Q: What does r2SCAN+rVV10 give for Nb2NiSe5 (Cmcm, orthorhombic)?
A: The atomic volume is 22.1 Å³ per atom.

Q: What does r²SCAN give for the 121Sb Mössbauer spectrum of Mg2Pd5Sb2 (P4/mmm, tetragonal)?
A: The Sb Mössbauer shift δ (w.r.t. InSb) is 1.07 mm/s, the Mössbauer quadrupole coupling of antimony is -6.04 mm/s, the principal component of the electric field gradient at the antimony site is 13.8 ×10²¹ V/m² and the asymmetry parameter of the electric field gradient at Sb is 0.00.

Q: What does r²SCAN give for Ca2Pt2Sr3 (C2/m, monoclinic)?
A: The interband contribution to ε2 at 0.5 eV is 43, the interband contribution to ε2 at 0.75 eV is 40, the interband contribution to ε2 at 1 eV is 35, the interband contribution to ε2 at 1.25 eV is 28, the interband contribution to ε2 at 1.5 eV is 19 and the interband contribution to ε2 at 2 eV is 9.3.

Q: What does r²SCAN give for FeIr2Nb (P4/mmm, tetragonal)?
A: The atomic volume is 14.4 Å³ per atom.